At the r2SCAN level, Ti4C3S (P63/mmc) shows a bulk modulus of 219 GPa.

According to r2SCAN, Zn3WO6 (Pa-3) has an energy of formation of -1.9 eV per atom.

At the r2SCAN+U level, MgNbMoO6 (P4_2nm) shows an effective density of valence states at 300 K of 1.4e+20 per cm³, a distance to the next valence band of its spin of 0.28 eV and a distance to the valence top of the other spin of 0.82 eV.

At the r2SCAN+rVV10 level, the LaMg3(110)/Li3NbO4(110) interface shows a shortest distance across of 2.02 Å and an interface dipole of 1.30 eV.

At the r2SCAN level, Sc5CuAu4 (P4/mmm) shows an interband ε2 (0.5 eV) of 73, an interband ε2 (0.75 eV) of 27, an interband ε2 (1 eV) of 10, an interband ε2 (1.25 eV) of 5.9, an interband ε2 (1.5 eV) of 6.0 and an interband ε2 (2 eV) of 5.4.

At the PBEsol level, SrRuGa (P4/nmm) shows a lowest optical phonon at the zone centre (negative if imaginary) of 89.79 cm⁻¹, a resistivity from phonons at 300 K (in the basal plane) of 40.85 μΩ cm, a resistivity from phonons at 300 K (along c) of 95.28 μΩ cm, an electron-phonon coupling constant λ of 0.427 and an electrons' mean free path at 300 K of 4.087 nm.

At the r2SCAN+rVV10 level, Fm-3m LaSe(100) on P6/mmm YSi2(10-10) shows a work of separation of 1.37 J/m², a shortest distance across of 2.90 Å and a contact potential of -2.26 eV.

At the r2SCAN level, Cu2AsS4 (I-42m) (remark: metallic, and in good metals electrons carry most of the heat) shows a bulk over shear modulus of 2.45, a longitudinal sound speed of 4.15 km/s, a transverse sound speed of 2.13 km/s, a mean sound speed of 2.39 km/s, a Debye temperature of 262 K and a minimum lattice thermal conductivity of 0.64 W/(m K).

At the r2SCAN level, Hf4PdCu (Cmmm) shows a width of the hyperbolic range of photon energy of 0.00 eV, a chroma C* of 2, a lightness L* of 80, a redness a* of -1, a yellowness b* of 1 and a least plasma energy over polarisations of 3.40 eV.

At the r2SCAN level, Ca3AgGe3 (C2/m) shows an electrons per atom (filled shells, Ag 4d) of 9.8, a band centre from the Fermi level (filled shells, Ag 4d) of -5.20 eV, an electrons per atom (filled shells, Ge 4s) of 1.6, a band centre from the Fermi level (filled shells, Ge 4s) of -8.41 eV, an electrons per atom (filled shells, Ge 4p) of 3.7 and a band centre from the Fermi level (filled shells, Ge 4p) of -2.25 eV.

According to r2SCAN, LiAu5 (Cmmm) has a mean Bader charge (Li) of 0.88 e and a mean Bader charge (Au) of -0.18 e.

According to r2SCAN+U, cubic perovskite TlMnF3 has a Neel temperature of 66 K, a mean field temperature of 94 K, a Curie Weiss temperature of -106 K, a magnon bandwidth of 9.7 meV and a fastest magnon speed of 3.6 km/s. Measurements on it find a Néel temperature of 76.5 K and a Curie-Weiss temperature of -138 K (cubic perovskite, magnetic susceptibility).